{"formula": "monoclinic intermetallic Nb₃Fe", "sg": "#12", "xc": "r2SCAN", "remark": "doubtful", "unit cell volume (8 atoms) [Å³]": 131.3, "volume per atom [Å³]": 16.41}
{"formula": "rhombohedral scandium hafnium nitride Sc₂HfN₂", "sg": "#166", "xc": "HSE06+D3(BJ)", "unit cell volume (hexagonal axes) [Å³]": 203.7, "number of atoms in the cell": 15}